First-principles data

* Ge2SeTe, sheet: PBEsol (remark: doubtful) electron affinity (EA) 3.61 eV
* BCa2FN2 (Pnma, orthorhombic), (210) surface, outermost layer N, subsurface F, from the bulk band edges: HSE06 surface electron affinity (EA) 0.83 eV
* PtSnZr (F-43m, cubic), (100) surface, outermost layer a half-occupied layer of Pt, subsurface ZrSn, from the bulk band edges: r2SCAN surface electron affinity (EA) 3.57 eV
* ZrSe2I2 (C2/m), sheet, 4 layers: HSE06+D3 surface electron affinity (EA) 4.24 eV